r2SCAN+rVV10 predicts that K<sub>2</sub>Sc<sub>2</sub>PuS<sub>6</sub> (C2/m) has a theoretical lowest direct bandgap of 0.88 eV and a theoretical E<sub>g</sub> (with SOC) of 0.59 eV.
HSE06 + spin-orbit coupling predicts that electron transport in Cu<sub>2</sub>ZrTeSe<sub>2</sub> (C2/m) has a Seebeck coefficient at 300 K and a carrier concentration of 1e+18 cm⁻³ of -476 μV/K, a Seebeck coefficient at 300 K and a carrier concentration of 1e+19 cm⁻³ of -281 μV/K, a Seebeck coefficient at 300 K and a carrier concentration of 1e+20 cm⁻³ of -114 μV/K and a Seebeck coefficient at 300 K and a carrier concentration of 1e+21 cm⁻³ of -10 μV/K.
r2SCAN+rVV10 with HSE06 band edges predicts that substitutional Al on the Mg site (Al<sub>Mg</sub>) in Ba<sub>2</sub>MgBiSb (Cmc2<sub>1</sub>) has a (0/1+) defect level above the top of the valence band of 1.18 eV and a (0/1+) defect level below the bottom of the conduction band of 0.02 eV.
r2SCAN gives Ba<sub>2</sub>Sr<sub>2</sub>Ca<sub>5</sub> (C2/m) a cohesive energy per atom of 1.95 eV/atom and a ρ<sub>calc</sub> of 2.35 g/cm^3.
r2SCAN+rVV10 gives GeTa<sub>2</sub>O<sub>6</sub> (P-1) a bulk elastic modulus of 135 GPa.
r2SCAN gives La3Rh4Ge4 (Immm) a CIELAB lightness L* of 72, a CIELAB red-green coordinate a* of 2, a CIELAB yellow-blue coordinate b* of -3 and a chroma C* of 3.
r2SCAN predicts that Zr<sub>2</sub>ZnGa (P2<sub>1</sub>/m) has a real part of the dielectric function at 633 nm of 3.6 and an imaginary part of the dielectric function at 633 nm of 13.
HSE06 gives Y<sub>6</sub>Rh<sub>2</sub>Al<sub>5</sub>GaGe<sub>4</sub> (Amm2) a volume per atom of 20 Å³/atom.
PET-OMAD-S (machine-learned potential) gives Sc3CuRh2Ga3 (P-62m) a ΔH<sub>f</sub> of -0.8 eV/atom.
a dielectric-dependent hybrid + spin-orbit coupling predicts that BaTiO3/K0.5Ag0.5Ta0.25Nb0.75O3 on BaTiO3(001) (remark: this method failed a lab check: barrier for electrons) has a barrier height for electrons going from BaTiO<sub>3</sub> to K<sub>0.5</sub>Ag<sub>0.5</sub>Ta<sub>0.25</sub>Nb<sub>0.75</sub>O<sub>3</sub> of -0.361 eV.
r2SCAN gives CaGe2 on 4H-SiC(000-1) an interfacial energy σ of 1.47 J/m2.
r2SCAN+U gives LiNi<sub>3</sub>W<sub>4</sub>O<sub>16</sub> (P-1) a ρ<sub>calc</sub> of 7.64 g/cm^3, an energy above the convex hull of competing phases of 38 meV/atom and a N(E<sub>F</sub>) of 0.20 per eV per atom.
r2SCAN+rVV10 predicts that P42/mnm IrO2(100) on P42/mnm TiO2(110), fit 2 has a closest atomic contact across the interface of 2.10 Å and a dipole potential step across the interface of 0.944 eV.
r2SCAN+rVV10 predicts that InAlF4 (C2/m) has an energy above the hull (EAH) of 76 meV/atom, a cohesive energy per atom of 4.82 eV/atom and a ρ<sub>calc</sub> of 4.03 g/cm^3.
r2SCAN gives Mn<sub>3</sub>Co (I4/mmm) a minimum Mn–Mn interatomic distance of 2.53 Å and a first-neighbor distance r(Mn–Co) of 2.56 Å.
PET-OMAD-S (machine-learned potential) predicts that Au<sub>3</sub>BiSe<sub>4</sub> (C2/m) has a lowest zone-center optical phonon frequency (negative if imaginary) of -89.33 cm-1.